DFT results

We ran TPSS on ZrPdPtSi2 (space group I-4m2) (remark: doubtful: it includes the strain energy of another functional's geometry) and found that its formation energy is -0.84 eV/atom.